SnCuPd2 (space group P4/mmm) / LDA / unit-cell volume: 58.55 Å³ / number of formula units Z: 1 / volume per atom: 14.64 Å³
AlTaO4 (aluminum tantalate) (space group P-4m2) / PET-OMat-S (machine-learned potential) / conventional cell volume: 60.81 Å³ / number of formula units Z: 1
Y3Te4 (space group C2/m) / r²SCAN+rVV10 / conventional cell volume (Z = 2): 454.0 Å³ / volume per atom: 32.43 Å³
AgNa3KF5 (space group R3m) / r²SCAN+U / unit-cell volume (hexagonal axes, 30 atoms): 439.5 Å³ / volume per atom: 14.65 Å³
AlB4P3As2 (space group R3m) / PBEsol / conventional cell volume (hexagonal axes, Z = 3): 419.1 Å³
CuMgAs (space group Pmm2) / r²SCAN / cell volume V: 369.4 Å³ / number of atoms in the cell: 21
Pt3Gd (space group Pm-3m) / PBEsol / unit-cell volume (Z = 1): 67.93 Å³
C10H10Br2O2 (space group Cc) / HSE06+D3 / volume of the unit cell (96 atoms): 1087 Å³ / volume per atom: 11.32 Å³